HSE06 gives In3CrO6 (P21/c, no. 14) a theoretical energy band gap of 2.46 eV.
r2SCAN predicts that α-HfW2O8 has a theoretical energy band gap of 4.40 eV.
r2SCAN+SOC gives Ta2VC3 (P4/mmm, no. 123) a theoretical energy band gap of 0.00 eV.
r2SCAN+rVV10 predicts that HgTiTeO6 (P312, no. 149) has a theoretical energy band gap of 1.68 eV.
G0W0 with spin-orbit coupling predicts that GaN (P4/nmm, no. 129) has a theoretical energy band gap of 2.24 eV. When GaN (2H, P63mc) is measured, the band gap is 3.39 eV (direct).
HSE06 predicts that HgGeSe3 (C2221) has a theoretical energy band gap of 1.68 eV.
PBEsol gives SrScAg2Ga2 (P-3m1, no. 164) ([0001] axis strained uniaxially by +1.5%) a theoretical energy band gap of 0.00 eV.
revTPSS gives ZnGeSe3 (R-3, no. 148) (remark: doubtful: the gap is so narrow that the bands may be crossed or inverted) a theoretical energy band gap of 0.10 eV.
HSE06+D3(BJ) predicts that AgHSe (Aem2) (+3% biaxial strain in the (100) plane) (remark: doubtful: it relaxed to a cell whose proportions differ from the given one's by over 8%) has a theoretical energy band gap of 2.08 eV.
HSE06 predicts that BaSr2Si3O9 (P-1, no. 2) has a theoretical energy band gap of 6.25 eV.
GW (G₀W₀@r2SCAN) gives C5A3 (Ca5Al6O14) a theoretical energy band gap of 7.20 eV.
HSE06 gives a (110) surface slab of CaSnO3 (≈12-Å-thick layer with the outermost Ca substituted by Ba, indices in the ordered crystal's lattice basis) (remark: doubtful: the cells may differ in a second way, such as a distortion that only some of them made, so their differences needn't come from the stated change) a theoretical energy band gap of 3.49 eV.
r2SCAN+rVV10 predicts that C8H20Br4N2Pb (P21/c, no. 14) has a theoretical energy band gap of 2.93 eV.
r2SCAN+rVV10 predicts that Th3TeO8 (Cm, no. 8) has a theoretical energy band gap of 3.62 eV.
HSE06 gives V4OF11 (P1) a theoretical energy band gap of 2.43 eV.
HSE06 gives the (11-20) facet of Mg3Pd4Al2 (P-3m1, no. 164) (8.7 Å slab) a theoretical energy band gap of 0.00 eV.
HSE12 gives the (10-10) facet of Pb2Sn4S3Se3 (P-3m1, no. 164) (7.2 Å slab) a theoretical energy band gap of 1.04 eV.
r2SCAN gives Ti2SiC (P63/mmc, no. 194) a theoretical energy band gap of 0.00 eV.
HSE06 predicts that the (110) facet of VMo3 (Fm-3m, no. 225) (8.7 Å slab) has a theoretical energy band gap of 0.00 eV.
DD-r2SCANH with spin-orbit coupling gives CuCd2AlS4 (I-42m, no. 121) a theoretical energy band gap of 2.65 eV.
HSE06 gives CuAlBPN4 (I-4, no. 82) a theoretical energy band gap of 3.58 eV.
HSE06 predicts that the (010) surface of Nb5V (C2/m) (20.4 Å film) has a theoretical energy band gap of 0.00 eV.
PBEsol gives the (101) surface of Ti2Ru3Ga (P4/mmm) (11.5 Å film) a theoretical energy band gap of 0.00 eV.
HSE06 predicts that Rb2Cu2HfTe4 (C222, no. 21) has a theoretical energy band gap of 1.95 eV.